{"compound": "orthorhombic AlB2N3", "space_group": "No. 44", "method": "MS0", "unit cell volume [Å³]": 86.89, "number of atoms in the cell": 12, "volume per atom [Å³]": 7.241}
{"compound": "trigonal In3Ni2", "space_group": "No. 164", "method": "LDA", "unit cell volume [Å³]": 83.95, "number of atoms in the cell": 5, "volume per atom [Å³]": 16.79}
{"compound": "rhombohedral WTl6O12", "space_group": "No. 148", "method": "PET-OMat-S (machine-learned potential)", "unit cell volume (hexagonal axes) [Å³]": 814.3, "number of atoms in the cell": 57}
{"compound": "tetragonal Pd4LiSiI3", "space_group": "No. 123", "method": "r2SCAN+rVV10", "unit cell volume [Å³]": 208.8, "number of formula units Z": 1, "volume per atom [Å³]": 23.20}
{"compound": "delafossite GaCuO2", "method": "LDA", "unit cell volume (hexagonal axes) [Å³]": 126.5, "number of formula units Z": 3}
{"compound": "rhombohedral NiSnC2O6", "space_group": "No. 148", "method": "PBE+U", "unit cell volume (hexagonal axes, 30 atoms) [Å³]": 350.4}
{"compound": "orthorhombic Hf2GeN4", "space_group": "No. 65", "method": "r2SCAN", "unit cell volume [Å³]": 170.7, "number of atoms in the cell": 14}
{"compound": "B2 RhY", "method": "r2SCAN+rVV10", "unit cell volume [Å³]": 39.38, "number of atoms in the cell": 2}
{"compound": "monoclinic Sb2AsS2", "space_group": "No. 12", "method": "rev-vdW-DF2", "unit cell volume (20 atoms) [Å³]": 488.6}
{"compound": "Y2C electride", "method": "r2SCAN", "unit cell volume (hexagonal axes, Z = 3) [Å³]": 208.4}
{"compound": "rhombohedral Al3Ga2N5", "space_group": "No. 160", "method": "SevenNet-l3i5 (machine-learned potential)", "unit cell volume (hexagonal axes) [Å³]": 331.8, "number of formula units Z": 3}
{"compound": "Ba4MgZn", "space_group": "P4/mmm", "method": "PBEsol", "unit cell volume (6 atoms) [Å³]": 258.1}
{"compound": "monoclinic Pd4Zr3As4", "space_group": "No. 6", "method": "r2SCAN", "unit cell volume (Z = 1) [Å³]": 200.6}
{"compound": "triclinic Pb2Na2KCl8", "space_group": "No. 2", "method": "PET-MAD-S 1.6 (machine-learned potential)", "unit cell volume [Å³]": 399.2, "number of atoms in the cell": 13}
{"compound": "cubic Ga27SbAs26", "space_group": "No. 216", "method": "r2SCAN", "unit cell volume [Å³]": 4959, "number of formula units Z": 4, "volume per atom [Å³]": 22.96}
{"compound": "rhombohedral TaVC2", "space_group": "No. 166", "method": "SevenNet-l3i5 (machine-learned potential)", "unit cell volume (hexagonal axes, 12 atoms) [Å³]": 122.3}